Computed values

Within MACE-MPA-0+D3(BJ) (machine-learned potential), YInBr6 (C2, #5) is found to have a Voigt–Reuss–Hill shear modulus of 7.56 GPa, a Young's modulus E in the Hill approximation of 18.51 GPa, a frequency of the highest optical mode at Γ in the computed cell of 208.0 cm⁻¹, a ΔE_mix vs. C2/m InBr3 and C2/m YBr3 of 0.219 meV per atom and a Poisson's ratio (Hill) of 0.224.
YRhNiB2C (I-4m2, #119) was studied in SevenNet-l3i5 (machine-learned potential), where its Voigt–Reuss–Hill shear modulus equals 45.26 GPa, its Young's modulus E in the Hill approximation equals 125.6 GPa, its c11 equals 232.9 GPa, its c12 equals 148.7 GPa, its c13 equals 165.0 GPa and its c33 equals 271.0 GPa.